compound, space group, functional, result
C3H9N9O2, P21, r2SCAN+rVV10 shifted to the HSE06 gap, refractive index extrapolated to infinite wavelength 1.74; high-frequency dielectric constant 3.04; refractive index at 589 nm 1.79; optical anisotropy Δn in the long-wavelength limit 0.364; Δn(589 nm) 0.401; Abbe no. 23
Rb3RhO3, Cmcm, r2SCAN shifted to the HSE06 gap, refractive index extrapolated to infinite wavelength 1.84; high-frequency dielectric constant 3.37; refractive index at 589 nm 1.89; optical anisotropy Δn in the long-wavelength limit 0.171; Δn(589 nm) 0.192; direct optical absorption onset E_onset at 1 μm⁻¹ 2.76 eV
orthorhombic RbTiF5, "Imma, No. 74", r2SCAN shifted to the HSE06 gap, refractive index extrapolated to infinite wavelength 1.49; high-frequency dielectric constant 2.22; refractive index at 589 nm 1.50; optical anisotropy Δn in the long-wavelength limit 0.086; Δn(589 nm) 0.093; Abbe no. 49
triclinic C16H20CoN14S2, "P-1, No. 2", r2SCAN+rVV10 shifted to the HSE06 gap, refractive index extrapolated to infinite wavelength 1.68; high-frequency dielectric constant 2.82; refractive index at 589 nm 1.70; optical anisotropy Δn in the long-wavelength limit 0.189; Δn(589 nm) 0.205; Abbe no. 45